First-principles data

We ran r2SCAN on Ta5Si3 on Si(111), with segregated Sb and found that its interfacial energy is 1.42 J m⁻².

When tetragonal N in P4_2/mnm is calculated with r²SCAN+rVV10, the hull distance is 0.0 meV per atom, the atomisation energy per atom is 4.84 eV per atom and the density is 1.15 g/cm3. When N (solid) is measured, the cohesive energy is 4.92 eV per atom. When N2 (solid) is measured, the density is 1.026 g/cm³ (solid nitrogen, cryogenic).

We ran r²SCAN+rVV10 with HSE06 band edges on the Cs2S3 (110)/ZrMo2O8 (20-1) interface and found that its VBO (Cs2S3 relative to ZrMo2O8) is 3.54 eV and its CBO (Cs2S3 relative to ZrMo2O8) is 1.63 eV.

When monoclinic CaMgBa2Se4 in P2/m is calculated with r2SCAN, the unit-cell parameter a is 7.568 Å, the lattice parameter b is 4.362 Å, the c-axis length is 7.606 Å, the density is 4.593 g/cm3, the mean nearest-neighbour distance is 3.008 Å and the conventional-cell β is 109.4 °.

When monoclinic As2Se3 in C2/m is calculated with r²SCAN+rVV10, the As–Se nearest-neighbor distance is 2.42 Å.

When rhombohedral SnSc2C in R-3m is calculated with r²SCAN+D3(BJ)-ATM, the calculated energy gap is 0.00 eV.

When Cu4P3Se4 in P-1 is calculated with r2SCAN, the maximum polar-mode LO frequency ωLO is 457 cm⁻¹.

We ran MACE-MPA-0 (machine-learned potential) on orthorhombic Cu2Co in Cmcm and found that its E_form is 0.16 eV per atom.

When non-crystalline In0.73Zn0.27Ox is calculated with r²SCAN+rVV10 (remark: a learned potential made the glass), the harmonic cV at 500 K is 0.439 J/g·K and the harmonic cV at 600 K is 0.450 J/g·K.

When Mg2ScNbN4 in P2/m is calculated with r²SCAN with spin–orbit coupling (remark: The undoped crystal's own electrons and holes change the coefficient by 10 μV/K or more up to 10¹⁸ per cm³ at 600 K and up to 10¹⁹ at 900 K, and the second set's often at heavier doping and lower temperature too. Those values, of which some even have their sign reversed, hang on the gap, and on giving electrons and holes the same relaxation time. r2SCAN usually makes a gap too narrow. HSE06 gives these bands a gap of 1.08 eV), the undoped Seebeck coefficient along the third-best conducting direction at 300 K is -33 μV/K, the undoped Seebeck coefficient along the third-best conducting direction at 600 K is 235 μV/K and the undoped Seebeck coefficient along the third-best conducting direction at 900 K is 261 μV/K.

We ran r2SCAN on amorphous Hf61Al26Zr13 oxynitride with 42% N (remark: a learned potential made the glass) and found that its zero-frequency dielectric constant is 21.549.

When the Ti (0001)/InF3 (01-12) interface, lattice match 2 is calculated with r²SCAN+rVV10 (remark: this method failed a lab check: work of separation), the work of separation W_sep is 4.14 J m⁻².